Compound	Space group	Method	Result
BaAu3Sn	#107	DFT-r2SCAN	occupation n_5p per Sn atom 3.3; centre of gravity of the occupied Sn 5p states with respect to the Fermi energy -3.00 eV
TiNbCu3Al3	P4mm	PET-OMAD-S (machine-learned potential)	isotropic shear modulus μ (Hill approximation) 55.60 GPa; Young's modulus (Voigt–Reuss–Hill average) 144.7 GPa; second-order elastic constant C11 180.9 GPa; second-order elastic constant C12 96.38 GPa; second-order elastic constant C13 91.36 GPa; second-order elastic constant C33 172.4 GPa